DFT results

behoite (Be(OH)2) by r2SCAN => dν/dP of the highest-wavenumber mode -18.8 cm-1/GPa, −d ln ω_max/d ln V -0.29, minimum mode Grüneisen parameter for frequencies at or above 50 cm-1 -0.44, B0 56 GPa
Li2Se2BiPS2 [Pm] by PBEsol => formation energy per atom -0.61 eV atom⁻¹
orthorhombic Zn2SiO4 [Imma] by r2SCAN+rVV10 => calculated direct gap Eg,dir 2.914 eV [experiment: Zn2SiO4 (willemite, R-3): band gap = 5.4 eV]
NaCd2AlSe4 [I-4], at 2 GPa by PBEsol => lowest optical phonon frequency at Γ (imaginary shown as negative) 34.21 cm^-1, one-third of the trace of the high-frequency dielectric tensor 5.980, n∞ (orientational average) 2.445, birefringence (ne − no) -0.019
Ba3Te2S [P-3m1], electrons by r2SCAN+SOC => maximum power factor per unit relaxation time (PF/τ) at 300 K 10 ×10¹⁰ W/(m K² s), maximum power factor per unit relaxation time (PF/τ) at 600 K 29 ×10¹⁰ W/(m K² s), maximum power factor per unit relaxation time (PF/τ) at 900 K 49 ×10¹⁰ W/(m K² s)
MgCd4Se5 [I-4] by r2SCAN+rVV10 and r2SCAN => max. thickness-shear k² 2.8 %, maximum e31,f of a clamped film 0.25 C/m2, maximum energy harvesting figure of merit 0.8 GPa
hexagonal Y4Mn3Co3Al2 [P-6m2] by r2SCAN => V/N 18.2 Å3/atom
SrSeO3 [P21/m], Na on Sr's site, in the growth that favours it most by r2SCAN with HSE06 band edges (remark: further charges may be stable) => formation energy (charge 0, Fermi level at VBM) 1.55 eV, formation energy (charge -1, Fermi level at VBM) 2.38 eV
YHBrI [P63mc] by vdW-DF-cx => V/N 23.8 Å3/atom
ZnBeGe2N4 [I-4], Be on Ge's site, site 2b at 0 0 0.5 by HSE06 => (+/0) defect level above the top of the valence band 0.60 eV, donor ionization energy (+/0) 3.23 eV, acceptor ionization energy (0/-) 0.81 eV, (0/-) defect level below the bottom of the conduction band 3.02 eV, (-/2-) defect level above the top of the valence band 1.48 eV, (-/2-) defect level below the bottom of the conduction band 2.35 eV
In0.208Sc1.792O3 [Ia-3], random alloy by r2SCAN => formation energy per atom -3.64 eV atom⁻¹
CaCu2Al3 [P6/mmm] by r2SCAN => net magnetization 0.00 μB per atom